Simulation summary

* β-lead dioxide: r²SCAN+U+rVV10 conventional cell volume (6 atoms) 83.70 Å³, volume per atom 13.95 Å³
* MgPd2Ag (Fm-3m): PBEsol unit cell volume 248.2 Å³, number of formula units Z 4, volume per atom 15.51 Å³
* magnesium aluminate (MgAl2O4) (Cmcm): PBE0-1/3 conventional cell volume 235.1 Å³, number of atoms in the cell 28, volume per atom 8.397 Å³
* ordered HgSn0.5Ge0.5P2 (I-4): LDA unit cell volume 372.2 Å³, number of atoms in the cell 16, volume per atom 23.26 Å³
* zinc metasilicate (ZnSiO3) (R3c): LDA unit cell volume (hexagonal axes) 246.9 Å³, number of atoms in the cell 30
* Co5NiIn6 (Cmmm): PET-OMat-S (machine-learned potential) unit-cell volume 368.1 Å³, number of formula units Z 2, volume per atom 15.34 Å³
* Hf2Ta4Rh5Ir2Sb7 (C2): r²SCAN unit-cell volume (Z = 2) 832.0 Å³, volume per atom 20.80 Å³
* NbPd2 (Immm): PBEsol volume of the conventional unit cell 91.38 Å³, number of atoms in the cell 6
* Sn3TeSe2 (P21/c): r²SCAN+rVV10 unit-cell volume (24 atoms) 697.4 Å³, volume per atom 29.06 Å³
* CsCaZrF7 (Cmcm): PBE0 unit-cell volume (Z = 4) 687.2 Å³
* Na3BaTa4O12 (Im-3): r²SCAN unit cell volume (Z = 2) 494.4 Å³
* cesium tetrafluoroaluminate (CsAlF4) (I4/mcm): r²SCAN unit cell volume 1867 Å³, number of atoms in the cell 120
* Pb3ZrHfSnO9 (Pm): PET-OMat-S (machine-learned potential) unit cell volume (15 atoms) 219.5 Å³, volume per atom 14.63 Å³
* CaZnSbH (R3m): BLYP+D3(BJ) unit cell volume (hexagonal axes) 242.5 Å³, number of atoms in the cell 12, volume per atom 20.21 Å³
* Ti3MoWAl (I4/mmm): PBEsol unit-cell volume (24 atoms) 376.0 Å³
* Zr2TaSi9C12 (P31m): PBEsol conventional cell volume 278.9 Å³, number of atoms in the cell 24, volume per atom 11.62 Å³
* Mn2CoSn3O9 (C2/c): PBE+U conventional cell volume (60 atoms) 799.8 Å³
* BiSbSTe2 (Cm): PET-OMAD-S (machine-learned potential) volume of the unit cell 593.7 Å³, number of atoms in the cell 20
* LaScO4 (Cm): SevenNet-0 (machine-learned potential) unit cell volume 158.7 Å³, number of atoms in the cell 12
* boron carbide (B4C) (Cm): r²SCAN+D4 conventional cell volume (Z = 6) 215.4 Å³
* MnV2Co6Ge3 (Immm): SevenNet-0 (machine-learned potential) unit-cell volume 287.4 Å³, number of atoms in the cell 24, volume per atom 11.97 Å³
* ordered NbW0.5Mo0.5 (P4/mmm): mBEEF unit cell volume (4 atoms) 65.37 Å³
* Ni4Au3In3 (P2/m): PBEsol conventional cell volume 163.5 Å³, number of formula units Z 1
* delta-AuSn: PBE+rVV10L unit cell volume 93.23 Å³, number of atoms in the cell 4
* SrBiBO4 (C2/m): SevenNet-l3i5 (machine-learned potential) cell volume (Z = 4) 408.8 Å³, volume per atom 14.60 Å³
* AgPdGa6 (P4/mmm): PBE cell volume (Z = 1) 152.0 Å³
* RuIrCuPt (P4mm): rSCAN conventional cell volume (4 atoms) 54.90 Å³
* BeCu2PbSe4 (I-42m): PET-OMAD-S (machine-learned potential) unit cell volume 346.4 Å³, number of formula units Z 2
* Sc3Pd2Cu (P4/mmm): PET-MAD-S 1.6 (machine-learned potential) unit cell volume 105.6 Å³, number of atoms in the cell 6
* HgGa4P4Te (R3m): r²SCAN unit cell volume (hexagonal axes) 678.5 Å³, number of formula units Z 3, volume per atom 22.62 Å³
* Mg2Pt2In (C2/c): r²SCAN unit cell volume 370.6 Å³, number of atoms in the cell 20
* AuPd2InSn2 (P-3m1): PET-OMat-S (machine-learned potential) unit cell volume 122.8 Å³, number of formula units Z 1